Calculated properties

rSCAN gives Cu3Au-type Pd3Sn a cell volume V (4 atoms) of 64.22 Å³ and a volume per atom of 16.06 Å³.
r²SCAN+rVV10 gives Bi2ClIrSe4 in C2/m a unit cell volume of 381.6 Å³ and a number of atoms in the cell of 16.